First-principles data

| formula | symmetry | functional | remark | result |
|---|---|---|---|---|
| FeSnO2F2 | Pmn21 | r²SCAN+U | - | unit-cell volume 146.6 Å³; number of formula units Z 2 |
| KTlPtF₆ | P3̄1c | r²SCAN | - | unit cell volume 330.1 Å³; number of atoms in the cell 18 |
| In₂SiO₅ | Pnma | GGA-PBE | - | volume of the unit cell (Z = 4) 441.7 Å³ |
| Ni₂Si₃ | P6₃/mmc | rMS-RPBEl | - | volume of the conventional unit cell 128.9 Å³; number of formula units Z 2 |
| BaMoO3Br2 | P3m1 | r²SCAN+rVV10 | - | cell volume V (Z = 1) 195.0 Å³; volume per atom 27.85 Å³ |
| YC₆ | R3̄m | r²SCAN | - | unit cell volume (hexagonal axes) 214.9 Å³; number of formula units Z 3 |
| TiCu₃Al₂ | P6₃/mmc | GAM | - | unit-cell volume 167.6 Å³; number of formula units Z 2; volume per atom 13.96 Å³ |
| AgBS₂ | I4̄2d | r²SCAN+rVV10 | - | cell volume V (Z = 4) 255.2 Å³; volume per atom 15.95 Å³ |
| Cd₂Hg₃Te₅ | R3m | r²SCAN+SOC | - | unit cell volume (hexagonal axes) 1056 Å³; number of formula units Z 3 |
| NaBiO₂ | C2/c | GGA-PBE | - | cell volume V (16 atoms) 258.1 Å³ |
| FePt₃ | I4/mmm | HSE12s | doubtful | unit-cell volume (Z = 2) 118.2 Å³ |
| MnW₁₇Se₃₆ | Amm2 | r²SCAN+rVV10 | - | unit cell volume 2230 Å³; number of formula units Z 2 |
| La₂Cu₇Ga₃ | P2/m | r²SCAN | - | unit cell volume (Z = 1) 196.3 Å³ |
| P₄Te₃ | R3̄m | GGA-PBEsol | doubtful: it relaxed to a cell whose proportions differ from the given one's by over 8% | unit-cell volume (hexagonal axes, 21 atoms) 452.1 Å³ |
| Ru₃Ni₂Si₅ | R3̄m | r²SCAN | - | unit cell volume (hexagonal axes, Z = 3) 360.6 Å³ |
| Fe3Co4Mn3 | P3m1 | GGA-PBEsol | - | unit cell volume (Z = 1) 99.64 Å³ |
| C₂H₈FN₄O₄P | Cc | HSE06+D3 | - | conventional cell volume (Z = 4) 736.9 Å³ |
| ThCu₂P₂ | P3̄m1 | r²SCAN | - | conventional cell volume (5 atoms) 90.30 Å³ |
| ordered ScAs₀.₁₂₅P₀.₃₇₅Sb₀.₅ | I4/mmm | GGA-PBEsol | - | cell volume V (32 atoms) 692.1 Å³ |
| Rb₂Sn₂S₃ | I2₁3 | r²SCAN+rVV10 | - | unit cell volume 983.9 Å³; number of atoms in the cell 28; volume per atom 35.14 Å³ |
| Sn2Si3Ge5 | I-4m2 | GGA-PBEsol | - | volume of the conventional unit cell (20 atoms) 478.5 Å³ |
| YZrCu₂As₃ | R3m | r²SCAN | - | volume of the conventional unit cell (hexagonal axes) 401.7 Å³; number of formula units Z 3 |
| In₂NAs | P4̄m2 | PBEsol+D3 | - | conventional cell volume 85.02 Å³; number of formula units Z 1 |
| Zr2Cu3 | P4/nmm | r²SCAN | - | volume of the unit cell (10 atoms) 161.1 Å³; volume per atom 16.11 Å³ |
| Na2TlPO4 | I-42m | GGA-PBEsol | - | conventional cell volume 230.0 Å³; number of atoms in the cell 16 |
| LiInCl₄ | R3̄m | GGA-PBE | - | conventional cell volume (hexagonal axes) 424.9 Å³; number of formula units Z 3; volume per atom 23.60 Å³ |
| C₆H₆N₄O₂ | P1̄ | r²SCAN+D3(BJ)-ATM | - | cell volume 326.4 Å³; number of formula units Z 2 |
| C₈H₄As₂ | P2₁/c | rVV10 | - | unit-cell volume (28 atoms) 406.1 Å³ |
| Zr₂CdTe | Fm3̄m | GGA-PBEsol | - | volume of the unit cell 341.0 Å³; number of atoms in the cell 16 |
| CaZn₂Si₂ | I4/mmm | GGA-PBEsol | - | cell volume 175.3 Å³; number of formula units Z 2 |
| Nb₃CuN | Pm3̄m | LDA | - | unit cell volume (5 atoms) 70.78 Å³; volume per atom 14.16 Å³ |
| CeNiSi | I41md | r²SCAN | - | cell volume 226.6 Å³; number of formula units Z 4 |